r²SCAN predicts that Ge4SSeTe2 (R3m) has a unit-cell volume (hexagonal axes, 24 atoms) of 602.9 Å³.